Calculated properties

crystal  symmetry  theory  result
Ta2BP  P63/mmc  r²SCAN  absorptive part of the interband relative permittivity at 0.5 eV 39; absorptive part of the interband relative permittivity at 0.75 eV 38; absorptive part of the interband relative permittivity at 1 eV 32; absorptive part of the interband relative permittivity at 1.25 eV 30; absorptive part of the interband relative permittivity at 1.5 eV 26; absorptive part of the interband relative permittivity at 2 eV 19
LaYPd2As2  P-3m1, no. 164  r²SCAN  absorptive part of the interband relative permittivity at 0.5 eV 5.9; absorptive part of the interband relative permittivity at 0.75 eV 2.5; absorptive part of the interband relative permittivity at 1 eV 3.8; absorptive part of the interband relative permittivity at 1.25 eV 12; absorptive part of the interband relative permittivity at 1.5 eV 18; absorptive part of the interband relative permittivity at 2 eV 22
TaW3Mo4  Immm, no. 71  r²SCAN  absorptive part of the interband relative permittivity at 0.5 eV 37; absorptive part of the interband relative permittivity at 0.75 eV 29; absorptive part of the interband relative permittivity at 1 eV 28; absorptive part of the interband relative permittivity at 1.25 eV 30; absorptive part of the interband relative permittivity at 1.5 eV 31; absorptive part of the interband relative permittivity at 2 eV 27
VMo5Si2  P-4m2  r²SCAN  absorptive part of the interband relative permittivity at 0.5 eV 65; absorptive part of the interband relative permittivity at 0.75 eV 48; absorptive part of the interband relative permittivity at 1 eV 40; absorptive part of the interband relative permittivity at 1.25 eV 32; absorptive part of the interband relative permittivity at 1.5 eV 36; absorptive part of the interband relative permittivity at 2 eV 36
Ba2PdZn6Al  R-3m, no. 166  r²SCAN  absorptive part of the interband relative permittivity at 3 eV 9.5; absorptive part of the interband relative permittivity at 5 eV 4.4
YNi2P2  I4/mmm, no. 139  r²SCAN  absorptive part of the interband relative permittivity at 0.5 eV 15; absorptive part of the interband relative permittivity at 0.75 eV 27; absorptive part of the interband relative permittivity at 1 eV 33; absorptive part of the interband relative permittivity at 1.25 eV 30; absorptive part of the interband relative permittivity at 1.5 eV 18; absorptive part of the interband relative permittivity at 2 eV 13
MnCoAl2  P4/mmm, no. 123  r²SCAN  absorptive part of the interband relative permittivity at 0.5 eV 7.9; absorptive part of the interband relative permittivity at 0.75 eV 9.6; absorptive part of the interband relative permittivity at 1 eV 15; absorptive part of the interband relative permittivity at 1.25 eV 19; absorptive part of the interband relative permittivity at 1.5 eV 19; absorptive part of the interband relative permittivity at 2 eV 18
MgTiRuIr  F-43m, no. 216  r²SCAN  absorptive part of the interband relative permittivity at 0.5 eV 84; absorptive part of the interband relative permittivity at 0.75 eV 30; absorptive part of the interband relative permittivity at 1 eV 6.0; absorptive part of the interband relative permittivity at 1.25 eV 14; absorptive part of the interband relative permittivity at 1.5 eV 13; absorptive part of the interband relative permittivity at 2 eV 20